DFT results

Sr8Co4Fe4O23 (Imm2) | HSE06 | theoretical energy gap for one spin direction 1.22 eV
Fe4CaSr3O12 (P4/mmm, no. 123) | HSE06 | theoretical energy gap for one spin direction 1.84 eV
EuNa2F6 (Amm2, no. 38) | HSE06 | theoretical energy gap for one spin direction 9.07 eV
Ag3Mn4ZrO12 (Im-3) | HSE06 | theoretical energy gap for one spin direction 3.48 eV
NaLi4Pa3Se8 (R-3m) | HSE06 | theoretical energy gap for one spin direction 2.65 eV
In4MnCuS8 (R3m, no. 160) | HSE06 | theoretical energy gap for one spin direction 1.75 eV